At the LDA level, Y2GaAu [Amm2, #38] (remark: doubtful: the cell and its end members may not have kept one structure) shows an enthalpy of mixing ΔH_mix from the Cmcm end members YGa and YAu of 30.32 meV/atom.